[r²SCAN+rVV10] LiAgI₂ [P4̄m2]: net moment per formula unit = 0.00 μB
[r2SCAN] BaAgTe2 [P21/c]: net moment per formula unit = 0.00 μB
[revTPSS] Y₃PdCu [R3]: net moment per formula unit = 0.00 μB
[vdW-DF-cx] Ba₂Cu₃O₄Cl₂ [I4/mmm]: net moment per formula unit = 0.80 μB
[HSE06] In₁₁VMo₁₂O₄₈ [Cmmm] (remark: the magnetic order is undecided): net moment per formula unit = 14.00 μB
[r2SCAN] Au₂O(SeO₃)₂ [Pba2]: net moment per formula unit = 0.00 μB
[r2SCAN] BaGaTh₆N₄ [P4/mmm]: net moment per formula unit = 0.00 μB
[LDA] Ti₅Mn₃Ge₄ [C2/m] (remark: another spin order may be lower): net moment per formula unit = 3.55 μB
[r²SCAN+rVV10] TaFe [Pm-3m]: net moment per formula unit = 1.01 μB
[r2SCAN] DyB2C2 [P4/mbm] (remark: 4f moments left out): net moment per formula unit = 0.00 μB
[r2SCAN] Mo4ReP5 [Amm2]: net moment per formula unit = 0.00 μB
[rev-vdW-DF2] PtThS2 [P3m1]: net moment per formula unit = 0.00 μB
[r²SCANh] K₂CdTiSe₄ [I4̄2m]: net moment per formula unit = 0.00 μB
[r2SCAN] MnS₂ [R3̄m] (remark: other calculations of this phase find no net moment): net moment per formula unit = 3.00 μB
[r2SCAN] PbTi2NbO6 [P4/mmm] (remark: another spin order may be lower): net moment per formula unit = 2.79 μB
[r²SCAN+rVV10] TmCoC [P4₂/mmc] (remark: 4f moments left out): net moment per formula unit = 0.00 μB
[PBEsol] K2CrOCl5 [Cm] (remark: another spin order may be lower): net moment per formula unit = 1.00 μB
[r²SCAN0] M'-type DyTaO₄ (remark: 4f moments left out): net moment per formula unit = 0.00 μB
[r2SCAN] ThTc₂Ru₂B₄ [P4₂]: net moment per formula unit = 0.00 μB
[HSE06+D3] Li₂HgSnTe₄ [I4̄2m]: net moment per formula unit = 0.00 μB
[PBEsol+SOC] Co₄Al₄SiGe₃ [I4mm] (remark: another spin order may be lower): net moment per formula unit = 1.72 μB
[r²SCAN+D3] (HF)₂(NF₃) [Cm]: net moment per formula unit = 0.00 μB
[PBEsol] MnFe2PtNi2 [Pmmm] (remark: another spin order may be lower): net moment per formula unit = 10.11 μB
[r2SCAN] Cd2MnOsO6 [P21/m]: net moment per formula unit = 0.00 μB